With r2SCAN + spin-orbit coupling, we obtain for TlAgBaCl6 (space group P312) a hole-band spin splitting of 7 meV and a conduction band spin-splitting energy of 0.00 meV. With r2SCAN + spin-orbit coupling, we obtain for RbLuP2S6 (space group P-1) a hole-band spin splitting of 0.00 meV, a valence-band spin-splitting coefficient α of 0.00 eV Å, a conduction band spin-splitting energy of 0.00 meV and a conduction band spin splitting parameter αc of 0.00 eV Å. With r2SCAN + spin-orbit coupling, we obtain for orthorhombic rubidium polyphosphate (space group Pnma) a hole-band spin splitting of 0.00 meV, a valence-band spin-splitting coefficient α of 0.00 eV Å, a conduction band spin-splitting energy of 0.00 meV and a conduction band spin splitting parameter αc of 0.00 eV Å. With r2SCAN + spin-orbit coupling, we obtain for KTlAg2Cl6 (space group R3) a hole-band spin splitting of 5 meV and a conduction band spin-splitting energy of 0.00 meV. With r2SCAN + spin-orbit coupling, we obtain for triclinic MoH₅C₉O₃F₃ (space group P1) a hole-band spin splitting of 1 meV and a conduction band spin-splitting energy of 1 meV. Calculations on C16H14N2O3 (space group P-1) with r2SCAN + spin-orbit coupling yield a hole-band spin splitting of 0.00 meV, a valence-band spin-splitting coefficient α of 0.00 eV Å, a conduction band spin-splitting energy of 0.00 meV and a conduction band spin splitting parameter αc of 0.00 eV Å. Calculations on orthorhombic RbK₂AgF₄ (space group Cmcm) with r2SCAN + spin-orbit coupling yield a hole-band spin splitting of 0.00 meV, a valence-band spin-splitting coefficient α of 0.00 eV Å, a conduction band spin-splitting energy of 0.00 meV and a conduction band spin splitting parameter αc of 0.00 eV Å. With r2SCAN + spin-orbit coupling, we obtain for orthorhombic ordered CsBr₀.₇₅Cl₀.₂₅ (space group Cmmm) a hole-band spin splitting of 0.00 meV, a valence-band spin-splitting coefficient α of 0.00 eV Å, a conduction band spin-splitting energy of 0.00 meV and a conduction band spin splitting parameter αc of 0.00 eV Å. With r2SCAN + spin-orbit coupling, we obtain for TlZnInCl4 (space group P21/m) a hole-band spin splitting of 0.00 meV, a valence-band spin-splitting coefficient α of 0.00 eV Å, a conduction band spin-splitting energy of 0.00 meV and a conduction band spin splitting parameter αc of 0.00 eV Å. Calculations on Rb3SrCd2F9 (space group P-3m1) with r2SCAN + spin-orbit coupling yield a hole-band spin splitting of 0.00 meV, a valence-band spin-splitting coefficient α of 0.00 eV Å, a conduction band spin-splitting energy of 0.00 meV and a conduction band spin splitting parameter αc of 0.00 eV Å. Calculations on triclinic Mg(HF)₂(AsF₆)₂ (space group P1̄) with r2SCAN + spin-orbit coupling yield a hole-band spin splitting of 0.00 meV, a valence-band spin-splitting coefficient α of 0.00 eV Å, a conduction band spin-splitting energy of 0.00 meV and a conduction band spin splitting parameter αc of 0.00 eV Å. With r2SCAN + spin-orbit coupling, we obtain for orthorhombic sodium tetrabromogallate (space group Pnma) a hole-band spin splitting of 0.00 meV, a valence-band spin-splitting coefficient α of 0.00 eV Å, a conduction band spin-splitting energy of 0.00 meV and a conduction band spin splitting parameter αc of 0.00 eV Å. With r2SCAN + spin-orbit coupling, we obtain for monoclinic CuHP₂O₆ (space group C2/c) a hole-band spin splitting of 0.00 meV, a valence-band spin-splitting coefficient α of 0.00 eV Å, a conduction band spin-splitting energy of 0.00 meV and a conduction band spin splitting parameter αc of 0.00 eV Å. With r2SCAN + spin-orbit coupling, we obtain for monoclinic iridium diphosphide (space group P2₁/c) a hole-band spin splitting of 0.00 meV, a valence-band spin-splitting coefficient α of 0.00 eV Å, a conduction band spin-splitting energy of 0.00 meV and a conduction band spin splitting parameter αc of 0.00 eV Å. With r2SCAN + spin-orbit coupling, we obtain for monoclinic Cs₂SiTe₄ (space group C2/m) a hole-band spin splitting of 0.00 meV, a valence-band spin-splitting coefficient α of 0.00 eV Å, a conduction band spin-splitting energy of 0.00 meV and a conduction band spin splitting parameter αc of 0.00 eV Å. Calculations on SrPb2US6 (space group R3) with r2SCAN + spin-orbit coupling yield a hole-band spin splitting of 34 meV, a valence-band spin-splitting coefficient α of 0.11 eV Å and a conduction band spin-splitting energy of 74 meV. With r2SCAN + spin-orbit coupling, we obtain for trigonal NaPbYBr₆ (space group P3̄1c) a hole-band spin splitting of 0.00 meV, a valence-band spin-splitting coefficient α of 0.00 eV Å, a conduction band spin-splitting energy of 0.00 meV and a conduction band spin splitting parameter αc of 0.00 eV Å. With r2SCAN + spin-orbit coupling, we obtain for ScVRh2Sb2 (space group Pmn21) a hole-band spin splitting of 0.00 meV, a valence-band spin-splitting coefficient α of 0.14 eV Å and a conduction band spin-splitting energy of 17 meV. With r2SCAN + spin-orbit coupling, we obtain for orthorhombic K₃HCl₂ (space group Immm) a hole-band spin splitting of 0.00 meV, a valence-band spin-splitting coefficient α of 0.00 eV Å, a conduction band spin-splitting energy of 0.00 meV and a conduction band spin splitting parameter αc of 0.00 eV Å. With r2SCAN + spin-orbit coupling, we obtain for triclinic C₈H₁₅N₃O₃S (space group P1̄) a hole-band spin splitting of 0.00 meV, a valence-band spin-splitting coefficient α of 0.00 eV Å, a conduction band spin-splitting energy of 0.00 meV and a conduction band spin splitting parameter αc of 0.00 eV Å. With r2SCAN + spin-orbit coupling, we obtain for monoclinic KCuPdSe₅ (space group P2₁/m) a hole-band spin splitting of 0.00 meV, a valence-band spin-splitting coefficient α of 0.00 eV Å, a conduction band spin-splitting energy of 0.00 meV and a conduction band spin splitting parameter αc of 0.00 eV Å. Calculations on orthorhombic KNaGeF₆ (space group Pnma) with r2SCAN + spin-orbit coupling yield a hole-band spin splitting of 0.00 meV, a valence-band spin-splitting coefficient α of 0.00 eV Å, a conduction band spin-splitting energy of 0.00 meV and a conduction band spin splitting parameter αc of 0.00 eV Å. Calculations on monoclinic C₂H₅N₅ (space group P2₁/c) with r2SCAN + spin-orbit coupling yield a hole-band spin splitting of 0.00 meV, a valence-band spin-splitting coefficient α of 0.00 eV Å, a conduction band spin-splitting energy of 0.00 meV and a conduction band spin splitting parameter αc of 0.00 eV Å. With r2SCAN + spin-orbit coupling, we obtain for K2AlBr5 (space group I4mm) a hole-band spin splitting of 43 meV, a valence-band spin-splitting coefficient α of 0.23 eV Å and a conduction band spin-splitting energy of 0.00 meV. Calculations on monoclinic BaLa₂Ge₂S₈ (space group Cc) with r2SCAN + spin-orbit coupling yield a hole-band spin splitting of 14 meV, a valence-band spin-splitting coefficient α of 0.08 eV Å and a conduction band spin-splitting energy of 0.00 meV. Calculations on trigonal YAgS₂ (space group P3m1) with r2SCAN + spin-orbit coupling yield a hole-band spin splitting of 18 meV, a conduction band spin-splitting energy of 0.00 meV and a conduction band spin splitting parameter αc of 0.05 eV Å. Calculations on trigonal SrAgRhF₆ (space group P312) with r2SCAN + spin-orbit coupling yield a hole-band spin splitting of 45 meV and a conduction band spin-splitting energy of 18 meV. Calculations on monoclinic K₂Zr₆O₁₃ (space group C2/m) with r2SCAN + spin-orbit coupling yield a hole-band spin splitting of 0.00 meV, a valence-band spin-splitting coefficient α of 0.00 eV Å, a conduction band spin-splitting energy of 0.00 meV and a conduction band spin splitting parameter αc of 0.00 eV Å. With r2SCAN + spin-orbit coupling, we obtain for triclinic C₃₅H₂₄N₂O₁₄Rh₂ (space group P1̄) a hole-band spin splitting of 0.00 meV, a valence-band spin-splitting coefficient α of 0.00 eV Å, a conduction band spin-splitting energy of 0.00 meV and a conduction band spin splitting parameter αc of 0.00 eV Å. With r2SCAN + spin-orbit coupling, we obtain for monoclinic Cs₃TlIn₂Br₆ (space group C2/m) a hole-band spin splitting of 0.00 meV, a valence-band spin-splitting coefficient α of 0.00 eV Å, a conduction band spin-splitting energy of 0.00 meV and a conduction band spin splitting parameter αc of 0.00 eV Å. Calculations on TaCl2F2 (space group Immm) with r2SCAN + spin-orbit coupling yield a hole-band spin splitting of 0.00 meV, a valence-band spin-splitting coefficient α of 0.00 eV Å, a conduction band spin-splitting energy of 0.00 meV and a conduction band spin splitting parameter αc of 0.00 eV Å. Calculations on LiHgBr3 (space group Cmc21) with r2SCAN + spin-orbit coupling yield a hole-band spin splitting of 10 meV and a conduction band spin-splitting energy of 0.00 meV.